Computed values

Q: What does MACE-MPA-0+D3(BJ) (machine-learned potential) give for BaPdO3 (C2/m)?
A: The lowest optical phonon at the zone centre (negative if imaginary) is 48.27 cm⁻¹.

Task: estimate the MACE-MPA-0 (machine-learned potential) result for ScNbInC (P-3m1).
Answer: lowest optical phonon at the zone centre (negative if imaginary) 56.01 cm⁻¹